Crystal  Space group  Case  Theory  Remark  Result
AgAu2In  P4/mmm, tetragonal  -  r²SCAN  -  lowest q = 0 optical phonon frequency ν_opt (minus sign if imaginary) 21.54 cm⁻¹
baddeleyite (zirconium dioxide)  -  Pb at the Zr position (PbZr)  r2SCAN with HSE06 band edges  further charges may be stable  transition level ε(0/−2) measured from the VBM 3.03 eV; transition level ε(0/−2) measured down from the CBM 2.18 eV
Ca4Ru2O9  P21/c  neutral Ru vacancy, site 4e at 0.17 0.5 0.17, Ru-rich  r²SCAN  -  formation energy without structural relaxation 11.46 eV; total magnetic moment change ΔM 2 Bohr magnetons
AsBe2PSr  I4mm, tetragonal  -  PBEsol  -  cell length a 3.710 angstrom; unit-cell edge length c 12.50 angstrom; ρ_calc 4.081 g/cm^3; average nearest-neighbour interatomic distance 2.435 angstrom
Ag2BeSnSe4  I-42m  -  r2SCAN+rVV10  -  η_Q(Se) 0.61
CoNiAl2  P4/mmm  -  r²SCAN  -  Im ε_inter at ħω = 0.5 eV 16; Im ε_inter at ħω = 0.75 eV 11; Im ε_inter at ħω = 1 eV 9.9; Im ε_inter at ħω = 1.25 eV 9.9; Im ε_inter at ħω = 1.5 eV 9.4; Im ε_inter at ħω = 2 eV 9.4
BaLaPd2Sn4  Amm2, orthorhombic  -  r²SCAN  -  Re(ε) at 633 nm 0.87; imaginary part of the dielectric constant at a wavelength of 633 nm 14
Sn2SbTe2  Pmn21  -  r2SCAN+rVV10  -  formation enthalpy -0.22 eV atom⁻¹
AuCuGa2Te4  I-42m, tetragonal  -  r2SCAN+rVV10  -  copper electric field gradient (V_zz) -1.29 ×10²¹ V/m²; η_Q(Cu) 0.00; Cu quadrupolar coupling magnitude 6.88 MHz; position of the highest-frequency peak in the copper NQR spectrum 3.44 MHz; gallium electric field gradient (V_zz) 0.91 ×10²¹ V/m²; η_Q(Ga) 0.00
AgBiF4  P4/mmm, tetragonal  native Ag interstitial (Ag_i), defect formation energy minimized over growth conditions  r2SCAN with HSE06 band edges  further charges may be stable  energy of defect formation with the Fermi level at the gap centre 1.13 eV
As2BK3  C2/c, monoclinic  B vacancy (VB), defect formation energy minimized over growth conditions  r2SCAN+rVV10 with HSE06 band edges  -  energy of defect formation with the Fermi level at the gap centre 0.00 eV
TiTaCo2  Fm-3m  -  r²SCAN  -  formation enthalpy -0.29 eV atom⁻¹